RbKP2F8 (space group C2) by r²SCAN (remark: doubtful: two programs disagree under PBEsol) -> lattice constant b 4.712 angstrom, lattice parameter β (conventional cell) 105.2 deg
trigonal In6PAs4Sb (space group No. 156) by r²SCAN (remark: without LO-TO splitting) -> top zone-centre optical mode 310 cm⁻¹
monoclinic Ca2Fe2Ge2C (space group No. 12) by r²SCAN -> B/G 1.40, longitudinal sound velocity vL 5.49 km s⁻¹, vt 3.32 km s⁻¹, mean sound velocity vm 3.67 km s⁻¹, characteristic Debye temperature Θ 423 K, theoretical minimum κL 1.0 W m⁻¹ K⁻¹
orthorhombic HfPdAl2 (space group No. 63) by r²SCAN -> Pd quadrupolar coupling constant CQ (absolute value) 104 MHz, highest zero-field quadrupole resonance frequency of the Pd nuclei 31.0 MHz, electric field gradient Vzz at Al 1.19 ×10²¹ V/m², EFG asymmetry (Al) 0.06, Al quadrupolar coupling constant CQ (absolute value) 4.22 MHz, highest zero-field quadrupole resonance frequency of the Al nuclei 1.27 MHz
W3MoTe4Se4 (space group P3m1) by r2SCAN+rVV10 -> W 5d orbital occupancy per atom 5.0, DOS-weighted average of E − E_VBM over occupied W 5d states -3.07 eV, Mo 4d orbital occupancy per atom 5.5, DOS-weighted average of E − E_VBM over occupied Mo 4d states -2.36 eV, Te 5s orbital occupancy per atom 1.8, DOS-weighted average of E − E_VBM over occupied Te 5s states -11.39 eV
orthorhombic MnPt5 (space group No. 65) by r²SCAN -> percent a-axis strain at 1% volumetric strain 0.30, Δb/b (%) per 1% ΔV/V 0.39, Δc/c (%) per 1% ΔV/V 0.31
orthorhombic scandium(III) telluride(010) slab (space group No. 70), Sc2Te3 termination above Sc2Te3, from the bulk band edges by r2SCAN+rVV10 -> valence band maximum below the vacuum level 4.92 eV
CuAu(101) on HfO2(001) (baddeleyite structure) by r2SCAN+rVV10 (remark: this method failed a lab check: a work of adhesion's change between two substrates) -> interface separation energy 1.05 J/m^2, Wad (capped at 2γ_metal) 1.05 J/m^2, equilibrium wetting angle θeq 105 deg
orthorhombic AlFe19Si12 (space group No. 38) by HSE06 -> average DOS within approximately ±0.4 eV of the Fermi level 0.242 states/eV per atom, spin polarisation in the vicinity of the Fermi level -25.30 %, maximum atom-resolved spin moment 2.666 Bohr magnetons
orthorhombic Cs2Te3 (space group No. 36) by r²SCAN -> NLO coefficient d_powder 539 pm/V, max. d_SHG (all polarizations parallel) 906 pm/V, Miller coefficient 1.968 pm/V
orthorhombic PbCdUO6(001) slab (space group No. 51) by r²SCAN -> γ_surf 0.40 J/m^2
BaTmNpO6 (space group P-31c) by r²SCAN (remark: 4f levels left out) -> energy above the convex hull 88 meV/atom, crystallographic density Dx 6.76 g cm⁻³
stannite-type CuMn2InSe4 (space group I-42m), -0.5% uniaxial strain along [110] by HSE06 -> conduction-band effective mass 0.20 m_0
Zn0.42Sn0.37In0.21Ox glass by r2SCAN+rVV10 (remark: a learned potential made the glass) -> phonon heat capacity Cv(100 K) in the harmonic approximation 0.183 J/(g K), phonon heat capacity Cv(150 K) in the harmonic approximation 0.265 J/(g K), phonon heat capacity Cv(200 K) in the harmonic approximation 0.327 J/(g K), phonon heat capacity Cv(250 K) in the harmonic approximation 0.373 J/(g K), phonon heat capacity Cv(300 K) in the harmonic approximation 0.406 J/(g K), phonon heat capacity Cv(400 K) in the harmonic approximation 0.447 J/(g K)
cubic Na3SbO3 (space group No. 217), substitutional carbon on the oxygen site (C_O) by r2SCAN with HSE06 band edges -> E_ZPL (hole capture, initial charge 0) 2.09 eV, reorganization energy for hole capture by the q = 0 defect 0.51 eV, average vibrational quantum for hole capture by a center of charge 0 51 meV, lower-bound estimate of the Huang–Rhys parameter S for hole trapping in charge state 0 9.9, classical barrier ΔEb for non-radiative hole capture in the 0 charge state 1.22 eV, vertical emission energy for radiative hole capture by the 0 state 1.58 eV
tetragonal SrAg4Ga2 (space group No. 136) by r²SCAN -> DOS at EF 0.36 per eV per atom
orthorhombic Y3Zn9Ga2 (space group No. 71) by r²SCAN -> 4d-projected local density of states at the Fermi level per eV per yttrium atom 0.97, 3d-projected local density of states at the Fermi level per eV per zinc atom 0.013, 4s-projected local density of states at the Fermi level per eV per gallium atom 0.031, 4p-projected local density of states at the Fermi level per eV per gallium atom 0.38
Hf2TiSiC4 (space group P3m1) by r²SCAN (remark: doubtful: two programs disagree under PBEsol) -> directional harmonic mean hole mass ⟨1/mh*⟩⁻¹ 3.033 m_0
SrPd4O8 (space group R-3m) by r²SCAN -> one-dimensional rms displacement of Sr atoms at 0 K 0.044 angstrom, one-dimensional rms displacement of Pd atoms at 0 K 0.032 angstrom, one-dimensional rms displacement of O atoms at 0 K 0.053 angstrom
monoclinic CsRb2BAs2 (space group No. 15) by HSE06 -> calculated bandgap 2.13 eV
monoclinic Zr2IrSi (space group No. 11) by r²SCAN -> 4d-projected local density of states at the Fermi level per eV per zirconium atom 1.08, 5d-projected local density of states at the Fermi level per eV per iridium atom 0.42, 3p-projected local density of states at the Fermi level per eV per silicon atom 0.37
NaCeP2Se6 (space group P21/c) by r2SCAN+rVV10 -> magnetisation μ0M 0.046 T
ZrTi4Co5 (space group P4/mmm) by r²SCAN -> Zr 4d orbital occupancy per atom 3.3, EF-referenced center of mass of the occupied Zr 4d partial DOS -2.36 eV, Ti 3d orbital occupancy per atom 2.9, EF-referenced center of mass of the occupied Ti 3d partial DOS -2.32 eV, Co 3d orbital occupancy per atom 7.8, EF-referenced center of mass of the occupied Co 3d partial DOS -2.58 eV
monoclinic LaYPd2 (space group No. 11) by r²SCAN -> average interband ε₂ between 800 and 2500 nm 27